First-principles data

Li2BaGeSe2S2 in C2 | r2SCAN | electron mass (at 3° from the normal to the bc plane): 0.38 m_e | electron mass (at 3° from c): 0.48 m_e | electron mass (along b): 0.49 m_e
Li4FeW2SbO12 in P1 | r2SCAN+U shifted to the HSE06 gap | refractive index at 589 nm (at 40° from c): 2.27 | refractive index at 589 nm (at 30° from a): 2.28 | refractive index at 589 nm (at 29° from b): 2.32